First-principles data

DFT (r2SCAN) predicts that Ta$_{4}$Nb$_{3}$W in #123 has an enthalpy of formation of -0.02 eV/atom.
DFT (r2SCAN) gives GdScO$_{3}$ in #148 (T = 600 K) a phonon frequency below which 50% of the heat is carried of 55 cm⁻¹ and a phonon frequency below which 90% of the heat is carried of 210 cm⁻¹.